Q: What does r2SCAN0 give for Cs₂W₃O₉(TeO₃) [P6₃]?
A: The modulus of elasticity in shear (isotropic) is 30.7 GPa, the effective isotropic Young modulus Y is 78.6 GPa, the isotropic Poisson ratio ν is 0.279, the elastic stiffness c11 is 164 GPa, the elastic stiffness c12 is 70.3 GPa and the elastic stiffness c13 is 30.2 GPa.

Q: What does HSE06 give for C₁₅H₈F₃NO₂ [Cc]?
A: The computed smallest direct gap is 3.88 eV and the computed band gap in the presence of spin-orbit coupling is 3.88 eV.

Task: estimate the r2SCAN with HSE06 band edges result for crystalline TiZrC₂ in contact with a-HfO₂ (remark: a learned potential made the glass; doubtful).
Answer: Schottky barrier Φp 3.236 eV

Q: What does r2SCAN+rVV10 give for Rb₂C₆O₄Br₂·2H₂O [P2₁/c]?
A: The energy above hull (E_hull) is 250 meV/atom, the cohesive energy (E_coh) is 4.75 eV atom⁻¹ and the crystallographic density Dx is 3.05 g/cm^3.

Task: estimate the vdW-DF3-opt2 result for a neutral Ir vacancy (V_Ir) in Ta₂IrAl₃ [P6₃/mmc] (36-atom simulation cell).
Answer: DOS within ~0.4 eV of EF 0.566 states/eV per atom

Q: What does HSE06 give for CsWCl₆ (10-1) [C2/c] (Cl termination above Cl and Cl, from the bulk band edges)?
A: The surface ionization energy is 6.57 eV.

Task: estimate the r²SCAN result for SrMgAu₂Si₂ [P-3m1].
Answer: interband ε2 averaged over 800–2500 nm 22

Q: What does r²SCAN give for Rb2KCl3 [P-3m1]?
A: The ΔEf is -2.21 eV atom⁻¹.

Q: What does r²SCAN give for Y6NiSi2S14 [P3]?
A: The average QTAIM atomic volume of Y is 14.4 Å3, the average QTAIM atomic volume of Ni is 10.7 Å3, the average QTAIM atomic volume of Si is 5.3 Å3 and the average QTAIM atomic volume of S is 26.1 Å3.

Q: What does r2SCAN+rVV10 give for F-43m AlAs(110) on Fm-3m AgCl(100)?
A: The ideal work of separation (W_sep) is 1.06 J m-2, the shortest nearest-neighbour distance across the interface is 2.26 Å and the interface dipole is 1.10 eV.

Q: What does r2SCANh give for MnGa4 [Im-3m] (remark: in its own antiferromagnetic order)?
A: The net magnetic moment μ is 0.00 Bohr magnetons per atom.

Task: estimate the r2SCAN + SOC result for BaPd2P4 [I4/mmm] (remark: The undoped crystal's own electrons and holes change the coefficient by 10 μV/K or more up to 10²¹ per cm³ at 300 K, up to 10²¹ at 600 K and up to 10²¹ at 900 K, and the second set's often at heavier doping and lower temperature too. Those values hang on the overlap, and on giving electrons and holes the same relaxation time. r2SCAN can close a real gap. HSE06 gives these bands no gap).
Answer: Seebeck tensor component Saa at 300 K without doping 25 μV/K, Seebeck tensor component Saa at 600 K without doping 36 μV/K, Seebeck tensor component Saa at 900 K without doping 33 μV/K, thermopower S (undoped, c direction, 300 K) 15 μV/K, thermopower S (undoped, c direction, 600 K) 23 μV/K and thermopower S (undoped, c direction, 900 K) 23 μV/K

Q: What does r2SCAN + SOC give for holes in BaLaAgTe₂Se [Cmcm]?
A: The thermopower at 300 K for a doping level of 1e+18 cm⁻³ is 472 μV/K, the thermopower at 300 K for a doping level of 1e+19 cm⁻³ is 282 μV/K, the thermopower at 300 K for a doping level of 1e+20 cm⁻³ is 130 μV/K and the thermopower at 300 K for a doping level of 1e+21 cm⁻³ is 33 μV/K.

Task: estimate the WC result for Hf₂TiZr₆Ag₃ [Cmmm].
Answer: DOS within ~0.4 eV of EF 0.881 states/eV per atom

Task: estimate the r²SCAN result for CuRhVS4 [Imma].
Answer: logarithmic volume derivative of the magnetic moment 1.12 and bulk modulus 110 GPa

Q: What does HSE06 give for Na3Cu2AuC6 [C2/m]?
A: The computed band gap Eg is 2.07 eV.

Q: What does r²SCAN give for Sc₇In₃N₂ [Cmmm]?
A: The average phonon frequency of the Sc atoms is 216 cm⁻¹, the average phonon frequency of the In atoms is 113 cm⁻¹ and the average phonon frequency of the N atoms is 443 cm⁻¹.

Task: estimate the r²SCAN result for Fe₃Au₂ [I4/mmm].
Answer: CIELAB lightness L* 81, CIE a* 3, CIELAB b* 3 and C* 4

Task: estimate the r²SCAN result for Ga₇Sn [I4/mmm].
Answer: real dielectric function ε1(633 nm) -59 and ε2 at 633 nm 23

Task: estimate the r²SCAN result for Cs2Al2O(PO4)2 [P-1] (at 300 K).
Answer: size of cubic forces relative to harmonic forces in per cent for classical thermal motion 14

Q: What does r2SCAN+rVV10 shifted to the HSE06 gap give for BPS4 [I222]?
A: The optical absorption edge at 1 μm⁻¹ (direct transitions only) is 3.85 eV, the computed absorption threshold measured from the band-gap energy is 0.76 eV, the optical absorption edge at 10 μm⁻¹ (direct transitions only) is 4.25 eV, the direct optical absorption coefficient α at λ = 589 nm is 0.00 per μm and the theoretical maximum power conversion efficiency of a 0.5 μm thick solar cell from direct absorption is 0.5 %.

Q: What does vdW-DF2 give for HgGeSe [Pmn2₁] (remark: doubtful: it relaxed to a cell whose proportions differ from the given one's by over 8%)?
A: The computed band gap Eg is 0.93 eV.

Q: What does r²SCAN give for BaAg₂Zn₃ [P6/mmm]?
A: The interband contribution to ε2 at 3 eV is 5.0 and the interband contribution to ε2 at 5 eV is 5.1.

Task: estimate the HSEsol result for MgCu [P4/mmm] (on the lattice of MgNi).
Answer: DOS within ~0.2 eV of EF 0.229 states/eV per atom and avg. Fermi velocity vF 13.89 10⁵ m/s